LaMg₄Pd₂ (space group P4₂/mnm) | r²SCAN | elastic constant (C11) 89.0 GPa | elastic constant (C12) 46.0 GPa | elastic constant (C13) 51.5 GPa | elastic constant (C33) 85.4 GPa | elastic constant (C44) 32.5 GPa | elastic constant (C66) 24.7 GPa
Pd3InSnSe2 (space group R-3m) | HSE06 | volume 19.9 Å³ per atom
Hf5ZrC4 (space group C2/m), (201) surface | r²SCAN (remark: perhaps lowered by a distortion) | surface energy 2.38 J/m²
VRh2 (space group I4/mmm) | RPA@r2SCAN | formation energy -0.29 eV per atom
C₂H₆K₃O₈P (space group P-1) | r2SCAN+rVV10 | bulk over shear modulus 2.37 | longitudinal sound speed 4.73 km/s | transverse sound speed 2.46 km/s | mean sound speed 2.75 km/s | Debye temperature 359 K | minimum lattice thermal conductivity 1.0 W/(m K)
CoNiCu (space group P3m1) | PBEsol | lowest optical phonon at the zone centre (negative if imaginary) 115.5 cm⁻¹
WNiP (space group P-62m), neutral Ni vacancy, Ni-rich | r²SCAN | unrelaxed formation energy 0.93 eV | change of net moment 0.0 μB
Ti₆Bi₂As (space group P-62m) | r²SCAN | unscreened plasma energy of free electrons 1.79 eV | least unscreened plasma energy over polarisations 1.52 eV | lowest plasmon 17.82 eV | plasmonic quality −ε1/ε2 at 633 nm 0.16 | sunlight absorbed by an opaque piece 44 % | daylight through a 10 nm film 29 %
Ca₄Ag₃Bi(0001) slab (space group R-3m), a half-occupied layer of Ag termination above Ca | r²SCAN | mean surface energy 0.66 J/m² | mean tensile surface stress averaged over directions 0.8 N/m
C₃₄H₂₂S₄ (space group C2/m), pressurized to 1.5 GPa | LDA | theoretical band gap 0.74 eV
Ga(SO₄)F (space group C2/c) | r²SCAN | mean phonon frequency (Ga) 239 cm-1 | mean phonon frequency (S) 708 cm-1 | mean phonon frequency (O) 537 cm-1 | mean phonon frequency (F) 329 cm-1
orthorhombic lanthanum tantalate | r²SCAN | largest Pockels coefficient 14.5 pm/V | largest n3r 149 pm/V | largest n3r over the permittivity along the field 3.60 pm/V